Computed values

formula; space group; method; result; expt.
La2Mn2Ge2N; #12; r2SCAN; "energy above the convex hull 0.0 meV atom⁻¹; cohesive energy per atom 4.75 eV per atom; DOS at E_F 0.23 per eV per atom; bare electronic specific heat coefficient γ 3.85 mJ/(mol K²); crystallographic density D_x 6.62 g/cm^3"; -
La5Rh15B4 (lanthanum rhodium boride); #123; r2SCAN; "energy above the convex hull 33 meV atom⁻¹; cohesive energy per atom 5.92 eV per atom; DOS at E_F 0.76 per eV per atom; bare electronic specific heat coefficient γ 43.2 mJ/(mol K²); crystallographic density D_x 10.02 g/cm^3"; -
intermetallic La3ZnGa2; #164; r2SCAN; "energy above the convex hull 41 meV atom⁻¹; cohesive energy per atom 3.69 eV per atom; DOS at E_F 0.84 per eV per atom; bare electronic specific heat coefficient γ 11.88 mJ/(mol K²); crystallographic density D_x 6.41 g/cm^3"; -
TiNb6Mo2; C2/m; r2SCAN; "energy above the convex hull 12 meV atom⁻¹; cohesive energy per atom 6.11 eV per atom; DOS at E_F 1.13 per eV per atom; bare electronic specific heat coefficient γ 24.03 mJ/(mol K²); crystallographic density D_x 8.50 g/cm^3"; -
SrMnRhGe2 (strontium manganese rhodium germanide); #119; r2SCAN; "energy above the convex hull 53 meV atom⁻¹; cohesive energy per atom 4.28 eV per atom; DOS at E_F 0.41 per eV per atom; bare electronic specific heat coefficient γ 4.85 mJ/(mol K²); crystallographic density D_x 6.74 g/cm^3"; -
intermetallic Pd3Zn; #221; r2SCAN; "energy above the convex hull 47 meV atom⁻¹; cohesive energy per atom 3.76 eV per atom; DOS at E_F 1.00 per eV per atom; bare electronic specific heat coefficient γ 9.44 mJ/(mol K²); crystallographic density D_x 11 g/cm^3"; -
Ag2Br2F; #62; r2SCAN; "energy above the convex hull 22 meV atom⁻¹; cohesive energy per atom 2.52 eV per atom; DOS at E_F 0.67 per eV per atom; bare electronic specific heat coefficient γ 7.90 mJ/(mol K²); crystallographic density D_x 5.86 g/cm^3"; -
MoSb2 (molybdenum antimonide); #12; r2SCAN; "energy above the convex hull 6 meV atom⁻¹; cohesive energy per atom 3.57 eV per atom; DOS at E_F 0.32 per eV per atom; bare electronic specific heat coefficient γ 2.28 mJ/(mol K²); crystallographic density D_x 8.75 g/cm^3; formation energy per atom including spin-orbit coupling 0.009 eV per atom"; -
V2CS; #166; r2SCAN; "energy above the convex hull 170 meV atom⁻¹; cohesive energy per atom 5.77 eV per atom; DOS at E_F 0.43 per eV per atom; bare electronic specific heat coefficient γ 4.04 mJ/(mol K²); crystallographic density D_x 5.25 g/cm^3"; -
intermetallic Sr4AlSn8; #25; r2SCAN; "energy above the convex hull 123 meV atom⁻¹; cohesive energy per atom 3.27 eV per atom; DOS at E_F 0.47 per eV per atom; bare electronic specific heat coefficient γ 14.6 mJ/(mol K²); crystallographic density D_x 5.37 g/cm^3; formation energy per atom including spin-orbit coupling -0.437 eV per atom"; -
LaIr2As2; P4/nmm; r2SCAN; "energy above the convex hull 9 meV atom⁻¹; cohesive energy per atom 5.68 eV per atom; DOS at E_F 0.46 per eV per atom; bare electronic specific heat coefficient γ 5.45 mJ/(mol K²); crystallographic density D_x 11.97 g/cm^3; formation energy per atom including spin-orbit coupling -0.878 eV per atom"; -
intermetallic Ca8Pd2In; #12; r2SCAN; "energy above the convex hull 64 meV atom⁻¹; cohesive energy per atom 2.86 eV per atom; DOS at E_F 0.59 per eV per atom; bare electronic specific heat coefficient γ 15.4 mJ/(mol K²); crystallographic density D_x 3.10 g/cm^3"; -
Fe7SnN2; P4/mmm; r2SCAN; "energy above the convex hull 94 meV atom⁻¹; cohesive energy per atom 4.53 eV per atom; DOS at E_F 0.46 per eV per atom; bare electronic specific heat coefficient γ 10.8 mJ/(mol K²); crystallographic density D_x 7.74 g/cm^3; formation energy per atom including spin-orbit coupling 0.017 eV per atom"; -
intermetallic SrAu6Al; #166; r2SCAN; "energy above the convex hull 62 meV atom⁻¹; cohesive energy per atom 3.65 eV per atom; DOS at E_F 0.19 per eV per atom; bare electronic specific heat coefficient γ 3.60 mJ/(mol K²); crystallographic density D_x 12.31 g/cm^3; formation energy per atom including spin-orbit coupling -0.409 eV per atom"; -
Ta; #194; r2SCAN; "energy above the convex hull 96 meV atom⁻¹; cohesive energy per atom 7.87 eV per atom; DOS at E_F 0.45 per eV per atom; bare electronic specific heat coefficient γ 1.05 mJ/(mol K²); crystallographic density D_x 16.19 g/cm^3; formation energy per atom including spin-orbit coupling 0.085 eV per atom"; "Ta (Im-3m): cohesive energy = 186.8 kcal/mol (298 K), Sommerfeld coefficient = 6.15 mJ/(mol K²); Ta (cubic, Im-3m): density = 16.6 g/cm³"
Y4SnBiSe2 (yttrium tin bismuth selenide); #10; r²SCAN+rVV10; "energy above the convex hull 36 meV atom⁻¹; cohesive energy per atom 5.13 eV per atom; DOS at E_F 0.26 per eV per atom; bare electronic specific heat coefficient γ 4.88 mJ/(mol K²); crystallographic density D_x 6.42 g/cm^3; formation energy per atom including spin-orbit coupling -1.527 eV per atom"; -
CoNi2P (cobalt nickel phosphide); #62; r2SCAN; "energy above the convex hull 88 meV atom⁻¹; cohesive energy per atom 4.68 eV per atom; DOS at E_F 0.38 per eV per atom; bare electronic specific heat coefficient γ 3.56 mJ/(mol K²); crystallographic density D_x 7.84 g/cm^3"; -
LaMg2Au2Sn2; R-3m; r2SCAN; "energy above the convex hull 51 meV atom⁻¹; cohesive energy per atom 3.57 eV per atom; DOS at E_F 0.28 per eV per atom; bare electronic specific heat coefficient γ 4.62 mJ/(mol K²); crystallographic density D_x 8.50 g/cm^3; formation energy per atom including spin-orbit coupling -0.627 eV per atom"; -
intermetallic Y3Rh2; #148; r2SCAN; "energy above the convex hull 7 meV atom⁻¹; cohesive energy per atom 5.41 eV per atom; DOS at E_F 0.60 per eV per atom; bare electronic specific heat coefficient γ 7.05 mJ/(mol K²); crystallographic density D_x 6.72 g/cm^3"; -
intermetallic Co8Al; #139; r2SCAN; "energy above the convex hull 50 meV atom⁻¹; cohesive energy per atom 4.67 eV per atom; DOS at E_F 0.57 per eV per atom; bare electronic specific heat coefficient γ 12.15 mJ/(mol K²); crystallographic density D_x 8.30 g/cm^3"; -
intermetallic Ca3Cu7Zn2; #166; r2SCAN; "energy above the convex hull 22 meV atom⁻¹; cohesive energy per atom 3.18 eV per atom; DOS at E_F 0.51 per eV per atom; bare electronic specific heat coefficient γ 14.5 mJ/(mol K²); crystallographic density D_x 5.92 g/cm^3"; -
intermetallic SrPd2Zn3; #63; r2SCAN; "energy above the convex hull 23 meV atom⁻¹; cohesive energy per atom 2.94 eV per atom; DOS at E_F 0.37 per eV per atom; bare electronic specific heat coefficient γ 5.28 mJ/(mol K²); crystallographic density D_x 7.23 g/cm^3"; -
Yb3TaO6; C2/m; r2SCAN; "energy above the convex hull 78 meV atom⁻¹; cohesive energy per atom 6.49 eV per atom; DOS at E_F 1.23 per eV per atom; bare electronic specific heat coefficient γ 28.9 mJ/(mol K²); crystallographic density D_x 9.98 g/cm^3; formation energy per atom including spin-orbit coupling -3.389 eV per atom"; -
intermetallic Hf2Zn2In; #127; r2SCAN; "energy above the convex hull 16 meV atom⁻¹; cohesive energy per atom 3.89 eV per atom; DOS at E_F 0.46 per eV per atom; bare electronic specific heat coefficient γ 5.35 mJ/(mol K²); crystallographic density D_x 10.81 g/cm^3; formation energy per atom including spin-orbit coupling -0.277 eV per atom"; -
La12YIn3; P4/mmm; r2SCAN; "energy above the convex hull 18 meV atom⁻¹; cohesive energy per atom 3.93 eV per atom; DOS at E_F 1.18 per eV per atom; bare electronic specific heat coefficient γ 44.5 mJ/(mol K²); crystallographic density D_x 6.43 g/cm^3"; -
intermetallic VNi6Sn; #123; r2SCAN; "energy above the convex hull 12 meV atom⁻¹; cohesive energy per atom 4.65 eV per atom; DOS at E_F 0.60 per eV per atom; bare electronic specific heat coefficient γ 11.36 mJ/(mol K²); crystallographic density D_x 9.25 g/cm^3; formation energy per atom including spin-orbit coupling -0.167 eV per atom"; -
Sc6P2SeS3; #12; r2SCAN; "energy above the convex hull 16 meV atom⁻¹; cohesive energy per atom 5.50 eV per atom; DOS at E_F 0.39 per eV per atom; bare electronic specific heat coefficient γ 10.9 mJ/(mol K²); crystallographic density D_x 3.78 g/cm^3"; -
intermetallic TaV2Ga; #123; r2SCAN; "energy above the convex hull 42 meV atom⁻¹; cohesive energy per atom 5.27 eV per atom; DOS at E_F 0.30 per eV per atom; bare electronic specific heat coefficient γ 2.84 mJ/(mol K²); crystallographic density D_x 9.65 g/cm^3; formation energy per atom including spin-orbit coupling -0.236 eV per atom"; -
HfPd7Ge2 (hafnium palladium germanide); #139; r2SCAN; "energy above the convex hull 31 meV atom⁻¹; cohesive energy per atom 4.93 eV per atom; DOS at E_F 0.21 per eV per atom; bare electronic specific heat coefficient γ 5.0 mJ/(mol K²); crystallographic density D_x 10.99 g/cm^3; formation energy per atom including spin-orbit coupling -0.641 eV per atom"; -
La2Pd4CuSb3 (lanthanum palladium copper antimonide); #115; r2SCAN; "energy above the convex hull 16 meV atom⁻¹; cohesive energy per atom 4.47 eV per atom; DOS at E_F 0.34 per eV per atom; bare electronic specific heat coefficient γ 8.1 mJ/(mol K²); crystallographic density D_x 8.67 g/cm^3; formation energy per atom including spin-orbit coupling -0.889 eV per atom"; -
intermetallic Zr6IrPt; #139; r2SCAN; "energy above the convex hull 84 meV atom⁻¹; cohesive energy per atom 6.39 eV per atom; DOS at E_F 0.80 per eV per atom; bare electronic specific heat coefficient γ 15.12 mJ/(mol K²); crystallographic density D_x 9.46 g/cm^3; formation energy per atom including spin-orbit coupling -0.510 eV per atom"; -
Hf2GaGe3; Amm2; r2SCAN; "energy above the convex hull 0.0 meV atom⁻¹; cohesive energy per atom 5.04 eV per atom; DOS at E_F 0.23 per eV per atom; bare electronic specific heat coefficient γ 3.24 mJ/(mol K²); crystallographic density D_x 10.12 g/cm^3; formation energy per atom including spin-orbit coupling -0.509 eV per atom"; -